First-principles data

## TaW2Mo (Immm), neutral W-on-Ta antisite, 36-atom cell, from the pure elements
HSE results
remark: doubtful: it includes the strain energy of another functional's geometry
ΔE$_{f}$: 0.40 eV

## CaPdSeO6 (P312), neutral H interstitial, 27-atom cell, from the pure elements
MACE-MPA-0 (machine-learned potential) results
ΔE$_{f}$: -1.19 eV

## Ag$_{2}$PtRhBa$_{8}$ (P2/m, No. 10), neutral rhodium self-interstitial, 24-atom supercell, elemental reference states
r2SCAN+SOC results
remark: doubtful: it includes the strain energy of another functional's geometry
ΔE$_{f}$: 0.27 eV

## ordered Mg$_{7}$In$_{0.5}$Ga$_{0.5}$ (P4/mmm, No. 123), neutral interstitial nitrogen, 64-atom supercell, elemental reference states
r²SCAN results
ΔE$_{f}$: -1.54 eV

## FeTiSi (P$\bar{6}$2m, No. 189), neutral titanium vacancy, 27-atom supercell, elemental reference states
r²SCAN results
ΔE$_{f}$: 3.41 eV

## ZnSr$_{2}$Ge$_{2}$OS$_{6}$ (P$\bar{4}$2$_{1}$m, No. 113), neutral strontium vacancy, μ_Sr at the Sr-rich limit
r²SCAN results
ΔE$_{f}$: 7.36 eV

## W$_{3}$TaTi$_{2}$N$_{6}$ (Pmm2, No. 25), neutral nitrogen vacancy (next to 2 Ti and 4 W), 24-atom supercell, elemental reference states
GGA-PBEsol results
ΔE$_{f}$: 3.62 eV

## Ta$_{3}$HfC$_{4}$ (Cmmm, No. 65), neutral tantalum vacancy (site 2 of 2), 32-atom supercell, elemental reference states
MACE-MPA-0 (machine-learned potential) results
ΔE$_{f}$: 5.09 eV

## ordered HfS$_{1.25}$Se$_{0.75}$ (P3m1, No. 156), neutral selenium vacancy (site 1 of 3), 36-atom supercell, elemental reference states
DFT-LDA results
remark: doubtful: it includes the strain energy of another functional's geometry
ΔE$_{f}$: 3.22 eV

## Cu5Ge (C2/m), neutral Cu-on-Ge antisite, 36-atom cell, Cu-rich
HSE results
remark: doubtful: it includes the strain energy of another functional's geometry
ΔE$_{f}$: -0.05 eV

## Ba$_{3}$InB$_{3}$O$_{9}$ (R$\bar{3}$, No. 148), neutral indium vacancy, 3b site (0, 0, 0.5), under In-rich conditions
r²SCAN results
ΔE$_{f}$: 8.34 eV

## ordered PtSe$_{1.6}$Te$_{0.4}$ (P3m1, No. 156), neutral platinum vacancy (site 1 of 5), 45-atom supercell, elemental reference states
r²SCAN results
remark: doubtful: it includes the strain energy of another functional's geometry
ΔE$_{f}$: 2.84 eV

## Ti$_{3}$Ta$_{5}$C$_{8}$ (C222, No. 21), neutral carbon vacancy (site 3 of 3), 32-atom supercell, elemental reference states
GGA-PBEsol results
ΔE$_{f}$: 0.67 eV

## ordered InP$_{0.25}$Sb$_{0.75}$ (R3m, No. 160), neutral antimony vacancy (site 2 of 3), 32-atom supercell, elemental reference states
PET-OMAD-S (machine-learned potential) results
ΔE$_{f}$: 2.04 eV

## PbO (P4/nmm), neutral Pb vacancy, Pb-rich
r²SCAN results
ΔE$_{f}$: 4.34 eV

## YAlO3 (Pnma), neutral O vacancy, site 4c at 0.48 0.25 0.58, O-rich
r²SCAN results
ΔE$_{f}$: 7.08 eV

## SnPd$_{6}$Cr (P4/mmm, No. 123), neutral chromium on the tin site, 32-atom supercell, elemental reference states
BLYP results
remark: doubtful: it includes the strain energy of another functional's geometry
ΔE$_{f}$: 0.62 eV

## ZnS (P3m1), neutral S vacancy, site 1a at 0 0 0.45, S-rich
r²SCAN results
ΔE$_{f}$: 4.00 eV

## Zn$_{2}$SnMgO$_{4}$ (Cm, No. 8), neutral zinc vacancy (site 2 of 2), 32-atom supercell, elemental reference states
r²SCAN results
ΔE$_{f}$: 0.61 eV

## Zr3GeSi (C2/m), neutral Zr vacancy (next to 2 Ge and 4 Si), 30-atom cell, from the pure elements
SOGGA11 results
remark: doubtful: it includes the strain energy of another functional's geometry
ΔE$_{f}$: 3.34 eV

## Mn$_{2}$GaLiO$_{6}$ (R3, No. 146), neutral oxygen vacancy (site 1 of 2), 40-atom supercell, elemental reference states
r²SCAN results
ΔE$_{f}$: 3.81 eV

## YCrO3 (Pnma), neutral Cr vacancy, Cr-rich
r2SCAN+U results
ΔE$_{f}$: 7.13 eV

## HfTaS₂Se₂ (P3m1), neutral antisite Se on the S sublattice (Se_{S}) (next to 3 Ta), 24-atom cell, from the pure elements
HSE06+D3(BJ) results
remark: doubtful: it includes the strain energy of another functional's geometry
ΔE$_{f}$: 0.35 eV

## Ge$_{3}$Bi$_{2}$S$_{6}$ (R3m, No. 160), neutral sulfur vacancy (site 1 of 6), 33-atom supercell, elemental reference states
r2SCAN+SOC results
remark: doubtful: it includes the strain energy of another functional's geometry
ΔE$_{f}$: 1.29 eV

## Tm$_{2}$Te$_{3}$ (Fddd, No. 70), neutral tellurium vacancy, 16e site (0.38, 0.12, 0.12), under Te-rich conditions
r2SCAN+rVV10 results
ΔE$_{f}$: 3.98 eV

## InAlAsSb (P3m1), neutral In-on-As antisite, 36-atom cell, from the pure elements
AM05 results
remark: doubtful: it includes the strain energy of another functional's geometry
ΔE$_{f}$: 2.19 eV

## brownmillerite-type In$_{2}$Sr$_{2}$O$_{5}$, neutral oxygen vacancy, 8c site (0.14, 0.08, 0.44), under O-rich conditions
r²SCAN results
ΔE$_{f}$: 3.40 eV

## ordered Sn$_{0.25}$Ge$_{0.75}$Se$_{0.25}$Te$_{0.75}$ (Cm, No. 8), neutral tellurium vacancy (next to 4 Ge and 2 Sn), 48-atom supercell, elemental reference states
r²SCAN results
ΔE$_{f}$: 2.15 eV

## Bi$_{9}$La$_{2}$Ca (P4/mmm, No. 123), neutral bismuth vacancy (site 1 of 4), 24-atom supercell, elemental reference states
HSE results
remark: doubtful: it includes the strain energy of another functional's geometry
ΔE$_{f}$: 0.38 eV

## Ag$_{2}$Au$_{3}$ (I4/mmm, No. 139), neutral silver on the gold site (next to 8 Ag and 4 Au), silver-rich, 25 atoms/cell
GGA-PBEsol results
ΔE$_{f}$: -0.01 eV

## Al$_{2}$Rh$_{2}$Ca (P4/nmm, No. 129), neutral aluminum vacancy (5-fold site), 30-atom supercell, elemental reference states
SevenNet-0 (machine-learned potential) results
ΔE$_{f}$: 2.62 eV

## Pt$_{9}$MnLa$_{2}$ (P4/mmm, No. 123), neutral platinum vacancy (site 2 of 4), 24-atom supercell, elemental reference states
GGA-PBEsol results
ΔE$_{f}$: 0.85 eV